DFT results

Task: estimate the r²SCAN result for Pt2Cm5O12 in C2/m, #12.
Answer: 5d-projected local density of states at the Fermi level per eV per platinum atom 0.74, Cm 6d partial density of states at the Fermi level per eV per Cm atom 0.037, Cm 5f partial density of states at the Fermi level per eV per Cm atom 0.61 and 2p-projected local density of states at the Fermi level per eV per oxygen atom 0.32